Within r²SCAN+rVV10, CaLaPTe in R3m is found to have a G of 34.6 GPa, a Young's modulus of elasticity of 86.0 GPa, a Poisson coefficient of 0.24, a mass density of 4.71 g/cm^3, a B of 55.5 GPa and a universal anisotropy factor AU of 0.48.
orthorhombic SbF3 in P212121, No. 19 was studied in DFT-r2SCAN, where its G equals 9.2 GPa, its Young's modulus of elasticity equals 22.5 GPa, its Poisson coefficient equals 0.22, its mass density equals 4.57 g/cm^3, its B equals 13.0 GPa and its universal anisotropy factor AU equals 0.27. Measurements on SbF3 (Ama2) find a density of 4.4 g/cm³ (298 K).
Within r²SCAN+U+rVV10, MoF4 in I4/mmm is found to have a G of 44.4 GPa and a Young's modulus of elasticity of 109 GPa.
Cu4CoGe2S7 in C2 was studied in DFT-r2SCAN, where its G equals 38.0 GPa, its Young's modulus of elasticity equals 98.9 GPa, its Poisson coefficient equals 0.30, its mass density equals 4.46 g/cm^3, its B equals 83.3 GPa and its universal anisotropy factor AU equals 0.82. Experiment gives it a density of 4.396 g/cm³ (monoclinic, from X-ray lattice parameters).
Within r²SCAN+rVV10, tetragonal CoLiAs in P4/nmm, No. 129 is found to have a G of 44 GPa and a Young's modulus of elasticity of 110 GPa.
InSe in P-3m1 was studied in r²SCAN+rVV10, where its G equals 15 GPa and its Young's modulus of elasticity equals 39 GPa.
Within DFT-r2SCAN, orthorhombic Ta3GeC in Cmcm, No. 63 is found to have a G of 120 GPa, a Young's modulus of elasticity of 310 GPa, a Poisson coefficient of 0.29, a mass density of 14.3 g/cm^3, a B of 241 GPa and a universal anisotropy factor AU of 0.39.
monoclinic Ag3CsS2 in C2/m, No. 12 was studied in DFT-r2SCAN, where its G equals 13.3 GPa, its Young's modulus of elasticity equals 35.6 GPa, its Poisson coefficient equals 0.33, its mass density equals 5.89 g/cm^3, its B equals 35.5 GPa and its universal anisotropy factor AU equals 1.4.
Within r²SCAN+rVV10, CaZrSb2 in R-3m is found to have a G of 34.4 GPa, a Young's modulus of elasticity of 86.9 GPa, a Poisson coefficient of 0.26, a mass density of 5.57 g/cm^3, a B of 60.9 GPa and a universal anisotropy factor AU of 1.7.
hexagonal AlCuDy in P-62m, No. 189 was studied in DFT-r2SCAN, where its G equals 44 GPa and its Young's modulus of elasticity equals 114 GPa.
Within DFT-r2SCAN, RhSe in R3m is found to have a G of 52.2 GPa, a Young's modulus of elasticity of 138 GPa, a Poisson coefficient of 0.32, a mass density of 8.43 g/cm^3, a B of 126 GPa and a universal anisotropy factor AU of 0.32.
Within r²SCAN+rVV10, monoclinic Sn4TeS3 in Pm, No. 6 is found to have a G of 20.4 GPa, a Young's modulus of elasticity of 50.1 GPa, a Poisson coefficient of 0.23, a mass density of 5.42 g/cm^3, a B of 29.3 GPa and a universal anisotropy factor AU of 1.3.